Calculated properties

DFT-HSE06 run on CdTe, Na–Ag complex (Na_{Cd}–Ag_{Cd}) (remark: shallow levels aren't counted) finished: max. stable charge state = 0 e, most negative stable charge state = -2 e
DFT-HSE06 run on zircon-type HfSiO₄, vacancy–Ti complex (Vac_{Hf}–Ti_{Hf}) (remark: the host may rearrange around Ti_Hf–v_Hf(+2); shallow levels aren't counted) finished: max. stable charge state = 2 e
DFT-HSE06 run on zinc-blende SiGe (F-43m), B on Ge's site next to a vacancy of Si, an ordered alloy (remark: shallow levels aren't counted) finished: max. stable charge state = 1 e, most negative stable charge state = -2 e
DFT-HSE06 run on 4H-SiC (P6₃mc, no. 186), H–As complex (Hᵢ–As_{Si}) (remark: shallow levels aren't counted) finished: max. stable charge state = 2 e, most negative stable charge state = 0 e
DFT-HSE06 run on Si, O–Te complex (Oᵢ–Te_{Si}) (remark: shallow levels aren't counted) finished: max. stable charge state = 2 e, most negative stable charge state = 0 e
DFT-HSE06 run on tetragonal rutile SnO₂, N substitutional on O (N_{O}) (remark: N_O(+5) can rearrange into a lower defect; N_O(+5) may not be converged; the host may rearrange around N_O(+5); shallow levels aren't counted) finished: max. stable charge state = 5 e
DFT-HSE06 run on beta-Si₃N₄, B substitutional on Si (B_{Si}) (remark: shallow levels aren't counted) finished: max. stable charge state = 0 e, most negative stable charge state = -1 e